Computed values

| Compound | Space group | Functional | Result |
|---|---|---|---|
| Mg2Pd8P | P4/mmm | r2SCAN | interband ε2 (0.5 eV) 41; interband ε2 (0.75 eV) 38; interband ε2 (1 eV) 25; interband ε2 (1.25 eV) 28; interband ε2 (1.5 eV) 30; interband ε2 (2 eV) 21 |
| AlTiAu2 | Fm-3m | r2SCAN | interband ε2 (3 eV) 14; interband ε2 (5 eV) 8.6 |
| Al2La2Ge2C | C2/m | r2SCAN | interband ε2 (0.5 eV) 8.9; interband ε2 (0.75 eV) 8.2; interband ε2 (1 eV) 14; interband ε2 (1.25 eV) 15; interband ε2 (1.5 eV) 17; interband ε2 (2 eV) 17 |
| BaPtAg2 | R3m | r2SCAN | interband ε2 (0.5 eV) 33; interband ε2 (0.75 eV) 24; interband ε2 (1 eV) 12; interband ε2 (1.25 eV) 9.4; interband ε2 (1.5 eV) 8.5; interband ε2 (2 eV) 7.9 |
| Hf3B2Bi | P63/mmc | r2SCAN | interband ε2 (3 eV) 12; interband ε2 (5 eV) 9.0 |
| In4PtSr | Pmma | r2SCAN | interband ε2 (3 eV) 13; interband ε2 (5 eV) 5.0 |
| Pt3PdGe4 | Pm | r2SCAN | interband ε2 (0.5 eV) 43; interband ε2 (0.75 eV) 41; interband ε2 (1 eV) 25; interband ε2 (1.25 eV) 19; interband ε2 (1.5 eV) 21; interband ε2 (2 eV) 21 |
| Co3Al3Si4 | Im-3m | r2SCAN | interband ε2 (0.5 eV) 52; interband ε2 (0.75 eV) 59; interband ε2 (1 eV) 28; interband ε2 (1.25 eV) 20; interband ε2 (1.5 eV) 22; interband ε2 (2 eV) 17 |
| hcp thulium | P63/mmc | r2SCAN | interband ε2 (0.5 eV) 24; interband ε2 (0.75 eV) 22; interband ε2 (1 eV) 21; interband ε2 (1.25 eV) 22; interband ε2 (1.5 eV) 20; interband ε2 (2 eV) 18 |
| BaCa4Mg | P4/mmm | r2SCAN | interband ε2 (0.5 eV) 54; interband ε2 (0.75 eV) 41; interband ε2 (1 eV) 26; interband ε2 (1.25 eV) 18; interband ε2 (1.5 eV) 11; interband ε2 (2 eV) 5.7 |
| In2Cu2PdNiHf2 | P-4m2 | r2SCAN | interband ε2 (3 eV) 11; interband ε2 (5 eV) 12 |
| perovskite-type InSc3B | - | r2SCAN | interband ε2 (0.5 eV) 34; interband ε2 (0.75 eV) 23; interband ε2 (1 eV) 19; interband ε2 (1.25 eV) 24; interband ε2 (1.5 eV) 18; interband ε2 (2 eV) 11 |
| RuMn4Ti5 | P4/mmm | r2SCAN | interband ε2 (3 eV) 21; interband ε2 (5 eV) 11 |
| Pt3Ni | I4/mmm | r2SCAN | interband ε2 (0.5 eV) 128; interband ε2 (0.75 eV) 69; interband ε2 (1 eV) 51; interband ε2 (1.25 eV) 45; interband ε2 (1.5 eV) 38; interband ε2 (2 eV) 25 |
| Pd4Fe | I4/m | r2SCAN | interband ε2 (3 eV) 11; interband ε2 (5 eV) 5.1 |
| YPt6Sb | P4/mmm | r2SCAN | interband ε2 (0.5 eV) 21; interband ε2 (0.75 eV) 28; interband ε2 (1 eV) 35; interband ε2 (1.25 eV) 37; interband ε2 (1.5 eV) 35; interband ε2 (2 eV) 28 |
| Y2NiIrIn4 | Amm2 | r2SCAN | interband ε2 (3 eV) 14; interband ε2 (5 eV) 8.4 |
| SnPd3Mg2 | Cmmm | r2SCAN | interband ε2 (3 eV) 8.3; interband ε2 (5 eV) 6.1 |
| ScIrZn | Cmcm | r2SCAN | interband ε2 (0.5 eV) 85; interband ε2 (0.75 eV) 54; interband ε2 (1 eV) 28; interband ε2 (1.25 eV) 19; interband ε2 (1.5 eV) 18; interband ε2 (2 eV) 15 |
| AuCo5S8 | F-43m | r2SCAN | interband ε2 (0.5 eV) 23; interband ε2 (0.75 eV) 12; interband ε2 (1 eV) 26; interband ε2 (1.25 eV) 13; interband ε2 (1.5 eV) 12; interband ε2 (2 eV) 15 |
| Rh4Mg3Ge | I4/mmm | r2SCAN | interband ε2 (3 eV) 10; interband ε2 (5 eV) 7.3 |
| In12ScY3 | P4/mmm | r2SCAN | interband ε2 (3 eV) 11; interband ε2 (5 eV) 7.2 |
| In2Pd4Zr3 | P-3m1 | r2SCAN | interband ε2 (0.5 eV) 80; interband ε2 (0.75 eV) 60; interband ε2 (1 eV) 48; interband ε2 (1.25 eV) 36; interband ε2 (1.5 eV) 23; interband ε2 (2 eV) 16 |
| Au2Mg2SrGe2 | R-3m | r2SCAN | interband ε2 (3 eV) 9.9; interband ε2 (5 eV) 7.8 |